Computed values

Ag2AuI3 (P3m1)
functional: r2SCAN
formation enthalpy: -0.17 eV atom⁻¹

NiCo3ScO8 (C2/m), element: Li
functional: r²SCAN+U
mean binding energy of lithium in the interstices: 4.13 eV atom⁻¹
average open-circuit voltage (OCV) for Li insertion: 4.13 V
volume increase of the Li-filled structure relative to the unfilled host: 0.1 %
lithium uptake in atoms per formula unit: 1
energy above the convex hull of competing phases when fully loaded with lithium: 73 meV atom⁻¹

RbTl4S3 (I422)
functional: PBEsol
formation enthalpy: -0.44 eV atom⁻¹

GaSe (C2/m)
functional: HSE06
computed min. direct gap: 2.24 eV
measured: GaSe (hexagonal layered): smallest direct gap = 2.2 eV

β-LiPb
functional: r2SCAN
formation enthalpy: -0.32 eV atom⁻¹
measured: formation enthalpy = -61.2 kJ/mol (β-brass type, 298 K)

Hf2ZrS3Se3 (Cm), sheet, 2 layers
functional: PBE+D3(BJ)
energy of cleavage: 0.43 J/m^2

SrTiCl6 (P1)
functional: r²SCAN+rVV10
magnetic moment per atom: 0.00 μ_B/atom

Zr2ReAg (P4/mmm)
functional: r2SCAN
density ρ: 10.33 g/cm3
cohesive energy Ec: 5.66 eV atom⁻¹
DOS at EF: 0.98 per eV per atom